Simulation summary

MoWCSi (space group Pmm2) was studied in DFT-PBEsol, where its volume of the unit cell equals 50.74 Å³, its number of formula units Z equals 1 and its volume per atom equals 12.69 Å³.
gallium aluminum nitride (GaAlN2) (space group R-3m) was studied in PET-OMAD-S (machine-learned potential), where its unit cell volume (hexagonal axes) equals 106.2 Å³ and its number of formula units Z equals 3.
SrInMnO4 (space group I4mm) was studied in CHGNet 0.3.0 (machine-learned potential) (remark: not the ground state), where its unit cell volume (Z = 2) equals 182.6 Å³.
MgNd2TiO6 (space group P21/c) was studied in SevenNet-0+D3(BJ) (machine-learned potential), where its unit cell volume equals 238.9 Å³ and its number of atoms in the cell equals 20.